{"compound": "(101) Hf2NbSb surface", "space_group": "No. 123", "system": "terminated by Hf over Sb and, on the other side, terminated by Nb over Hf", "method": "r2SCAN meta-GGA", "mean surface energy [J/m²]": 1.81, "mean tensile surface stress averaged over directions [N/m]": 0.9}
{"compound": "DyAsS", "space_group": "No. 62", "method": "r2SCAN meta-GGA", "remark": "metallic, and in good metals electrons carry most of the heat", "bulk over shear modulus": 1.46, "longitudinal sound speed [km/s]": 4.90, "transverse sound speed [km/s]": 2.93, "mean sound speed [km/s]": 3.24, "Debye temperature [K]": 352, "minimum lattice thermal conductivity [W/(m K)]": 0.80}
{"compound": "AgZn2GaO4", "space_group": "I-42m", "system": "Ga on Zn's site", "method": "HSE06 hybrid DFT", "remark": "further charges may be stable", "transition level above valence band (+1/0) [eV]": 1.62, "transition level below conduction band (+1/0) [eV]": 0.03}
{"compound": "half-Heusler TiIrSb", "method": "r2SCAN + SOC", "remark": "The undoped crystal's own electrons and holes change the coefficient by 10 μV/K or more up to 10¹⁹ per cm³ at 900 K, and the second set's often at heavier doping and lower temperature too. Those values hang on the gap, and on giving electrons and holes the same relaxation time. HSE06 gives these bands a gap of 1.59 eV", "undoped Seebeck coefficient (600 K) [μV/K]": -137, "undoped Seebeck coefficient (900 K) [μV/K]": -45}
{"compound": "L12 Pt3Ag", "space_group": "Pm-3m", "system": "+0.8% biaxial strain in the (001) plane", "method": "SevenNet-l3i5 (machine-learned potential)", "lowest optical phonon at the zone centre (negative if imaginary) [cm⁻¹]": 99.16}
{"compound": "sodium indium tungstate (NaInW2O8)", "space_group": "No. 13", "system": "at T = 600 K", "method": "r2SCAN meta-GGA", "cubic forces at classical thermal displacements percent of harmonic": 19, "four phonon percent of heat carrying phonons scattering": 9, "tunnelling percent of conductivity": 28}
{"compound": "trivanadium heptoxide (V3O7)", "space_group": "No. 11", "method": "r2SCAN+U+rVV10", "volume [Å³/atom]": 13.7}
{"compound": "AgBiOS", "space_group": "P4/nmm", "method": "r2SCAN meta-GGA", "shear modulus [GPa]": 32.9, "Young's modulus [GPa]": 87.7, "Poisson ratio": 0.33, "density [g/cm³]": 8.48, "hydrostatic bulk modulus [GPa]": 84.4, "universal anisotropy index": 0.76}
{"compound": "PdCu3Au", "space_group": "No. 15", "method": "r2SCAN meta-GGA", "shear modulus [GPa]": 44.7, "Young's modulus [GPa]": 123, "Poisson ratio": 0.38, "density [g/cm³]": 12.2, "hydrostatic bulk modulus [GPa]": 165, "universal anisotropy index": 3.3}
{"compound": "(001) Mg4Pt3Au surface", "space_group": "No. 123", "system": "terminated by a half layer of Au over Mg", "method": "r2SCAN meta-GGA", "tensile surface stress averaged over directions [N/m]": 1.1}
{"compound": "SrPd2SiP", "space_group": "No. 107", "method": "HSE06 hybrid DFT", "lowest optical phonon at the zone centre (negative if imaginary) [cm⁻¹]": 95.20}
{"compound": "Sc2WRuC3", "space_group": "Cm", "method": "r2SCAN meta-GGA", "mean Bader basin volume (Sc) [Å³]": 10.1, "mean Bader basin volume (W) [Å³]": 16.5, "mean Bader basin volume (Ru) [Å³]": 16.9, "mean Bader basin volume (C) [Å³]": 12.2}